RbTe2F9 (space group P-1) was studied in r2SCAN+rVV10, where its distance to the convex hull equals 0.0 meV per atom, its crystal binding energy relative to isolated atoms equals 3.63 eV atom⁻¹, its theoretical density equals 4.41 g/cc and its energy of formation including the spin-orbit interaction equals -2.466 eV atom⁻¹.

Within r2SCAN+U, bismuth chromite (space group R3c, #161) is found to have a distance to the convex hull of 18 meV per atom, a theoretical density of 8.58 g/cc and an energy of formation including the spin-orbit interaction of -1.760 eV atom⁻¹. As measured, BiCrO3 (perovskite, C2/c) has a density of 8.715 g/cm³ (from unit-cell volume).

Ba2LaPaAs4 (space group P2/m) was studied in r2SCAN+rVV10, where its distance to the convex hull equals 4 meV per atom, its crystal binding energy relative to isolated atoms equals 4.96 eV atom⁻¹, its theoretical density equals 6.29 g/cc and its energy of formation including the spin-orbit interaction equals -1.498 eV atom⁻¹.

Ca4Ti3SnSi4O20 (space group P-1, #2) was studied in DFT-r2SCAN, where its distance to the convex hull equals 1 meV per atom, its crystal binding energy relative to isolated atoms equals 6.34 eV atom⁻¹, its theoretical density equals 3.79 g/cc and its energy of formation including the spin-orbit interaction equals -3.178 eV atom⁻¹.

C17H15FO3S (space group P-1, #2) was studied in r2SCAN+rVV10, where its distance to the convex hull equals 217 meV per atom, its crystal binding energy relative to isolated atoms equals 5.04 eV atom⁻¹ and its theoretical density equals 1.49 g/cc.

MnTi5(PO4)6 (space group P1, #1) was studied in r2SCAN+U, where its distance to the convex hull equals 56 meV per atom and its theoretical density equals 3.23 g/cc.

LiCuCdF6 (space group P-31c, #163) was studied in DFT-r2SCAN, where its distance to the convex hull equals 0.0 meV per atom, its crystal binding energy relative to isolated atoms equals 3.62 eV atom⁻¹ and its theoretical density equals 4.70 g/cc.

Within r2SCAN+rVV10, Ba2SnP2 (space group P21/c) is found to have a distance to the convex hull of 26 meV per atom, a crystal binding energy relative to isolated atoms of 4.03 eV atom⁻¹, a theoretical density of 4.80 g/cc and an energy of formation including the spin-orbit interaction of -1.026 eV atom⁻¹.

Rb2NaTlF6 (space group C2/m, #12) was studied in DFT-r2SCAN, where its distance to the convex hull equals 0.0 meV per atom, its crystal binding energy relative to isolated atoms equals 3.67 eV atom⁻¹, its theoretical density equals 5.00 g/cc and its energy of formation including the spin-orbit interaction equals -2.662 eV atom⁻¹.

Within r2SCAN+U, Mn2O(PO4)2 (space group Pnma) is found to have a distance to the convex hull of 69 meV per atom and a theoretical density of 3.37 g/cc.

FrPt(SO4)2 (space group P-1) was studied in DFT-r2SCAN, where its distance to the convex hull equals 4 meV per atom, its theoretical density equals 5.12 g/cc and its energy of formation including the spin-orbit interaction equals -1.336 eV atom⁻¹.

Within DFT-r2SCAN, BaSr2In6O12 (space group P-6, #174) is found to have a distance to the convex hull of 18 meV per atom, a crystal binding energy relative to isolated atoms of 4.78 eV atom⁻¹ and a theoretical density of 6.91 g/cc.

Within r2SCAN+U, vanadium(III) metaphosphate (space group P212121, #19) is found to have a distance to the convex hull of 9 meV per atom and a theoretical density of 3.12 g/cc.

Within r2SCAN+U, orthorhombic nickel arsenate is found to have a distance to the convex hull of 0.0 meV per atom and a theoretical density of 5.52 g/cc. Measurements on Ni3(AsO4)2 (xanthiosite, P21/c) find a density of 5.37 g/cm³ (measured specific gravity).

Within DFT-r2SCAN, Ag4RhF7 (space group F-43m, #216) is found to have a distance to the convex hull of 108 meV per atom, a crystal binding energy relative to isolated atoms of 3.23 eV atom⁻¹ and a theoretical density of 5.02 g/cc.

C8H6ClNO3 (space group P43, #78) was studied in r2SCAN+rVV10, where its distance to the convex hull equals 373 meV per atom, its crystal binding energy relative to isolated atoms equals 4.99 eV atom⁻¹ and its theoretical density equals 1.63 g/cc.

ordered Li2Ge0.5Si0.5VO5 (space group P-4m2, #115) was studied in r2SCAN+U, where its distance to the convex hull equals 3 meV per atom and its theoretical density equals 3.50 g/cc.

Na2Pb2US6 (space group C2/m, #12) was studied in r2SCAN+rVV10, where its distance to the convex hull equals 51 meV per atom, its crystal binding energy relative to isolated atoms equals 4.13 eV atom⁻¹, its theoretical density equals 5.28 g/cc and its energy of formation including the spin-orbit interaction equals -1.108 eV atom⁻¹.

Within r2SCAN+U, Cu2Mn(AsO4)2 (space group P-1, #2) is found to have a distance to the convex hull of 32 meV per atom and a theoretical density of 4.87 g/cc.

Within r2SCAN+U, Na2PbNiO4 (space group P2/m, #10) is found to have a distance to the convex hull of 21 meV per atom, a theoretical density of 6.56 g/cc and an energy of formation including the spin-orbit interaction of -1.434 eV atom⁻¹.

Within DFT-r2SCAN, AlSiP (space group P3m1, #156) is found to have a distance to the convex hull of 58 meV per atom, a crystal binding energy relative to isolated atoms of 4.32 eV atom⁻¹ and a theoretical density of 2.32 g/cc.

Within DFT-r2SCAN, Sr2Fe3O3Se2 (space group Pbam, #55) is found to have a distance to the convex hull of 101 meV per atom, a crystal binding energy relative to isolated atoms of 4.83 eV atom⁻¹ and a theoretical density of 5.76 g/cc.

K2BaPuF8 (space group I-4m2, #119) was studied in DFT-r2SCAN, where its distance to the convex hull equals 6 meV per atom, its crystal binding energy relative to isolated atoms equals 4.91 eV atom⁻¹, its theoretical density equals 4.85 g/cc and its energy of formation including the spin-orbit interaction equals -3.736 eV atom⁻¹.

Ca2MnAs2 (space group Cmc21, #36) was studied in DFT-r2SCAN, where its distance to the convex hull equals 0.0 meV per atom, its crystal binding energy relative to isolated atoms equals 3.80 eV atom⁻¹ and its theoretical density equals 3.87 g/cc.